DFT results

We ran r²SCAN on CoSi [Pnma, no. 62] and found that its net moment per formula unit is 0.46 μB.
We ran r2SCAN+rVV10 on Ba2Sb [P63/mmc] and found that its net moment per formula unit is 0.00 μB.
We ran r²SCAN on Ir2FeLi [Fm-3m, no. 225] and found that its net moment per formula unit is 0.00 μB.
When Ti8C4N [R-3m] is calculated with r²SCAN, the net moment per formula unit is 0.00 μB.
When Bi2GeTeO8 [C2] is calculated with r²SCAN, the net moment per formula unit is 0.00 μB.
We ran r2SCAN+rVV10 on In5AgTe8 [P-42m, no. 111] and found that its net moment per formula unit is 0.00 μB.
When Al5NiTaTi [P4/mmm, no. 123] is calculated with AM05+SOC (remark: another spin order may be lower), the net moment per formula unit is 0.87 μB.
We ran r²SCAN on Cu3AsTe4 [P-43m, no. 215] and found that its net moment per formula unit is 0.00 μB.